Simulation summary

At the r2SCAN meta-GGA level, rhombohedral InHgPSe (R3m) shows a cell volume V (hexagonal axes) of 328.3 Å³ and a number of formula units Z of 3.
At the DFT (PBEsol) level, trigonal CuAg5 (P-3m1) shows a cell volume V of 95.16 Å³, a number of formula units Z of 1 and a volume per atom of 15.86 Å³.
At the SG4 level, hexagonal AlHfSi (P-62m) shows a cell volume V (Z = 3) of 146.1 Å³ and a volume per atom of 16.23 Å³.
According to r²SCAN+rVV10, cubic Ga3RuLa (Pm-3m) has a cell volume V of 281.8 Å³ and a number of atoms in the cell of 15.
At the r2SCAN meta-GGA level, matlockite-type SrFBr (P4/nmm) shows a cell volume V (Z = 2) of 131.8 Å³ and a volume per atom of 21.97 Å³.
According to MACE-MPA-0 (machine-learned potential), Au9InSnSb (P4mm) has a cell volume V (Z = 1) of 234.7 Å³.
At the MACE-MPA-0 (machine-learned potential) level, monoclinic RhRu (C2/m) shows a cell volume V (Z = 4) of 112.7 Å³.
At the rev-vdW-DF2 level, rhombohedral Sr4As2HBr (R-3m) shows a cell volume V (hexagonal axes, Z = 3) of 718.5 Å³.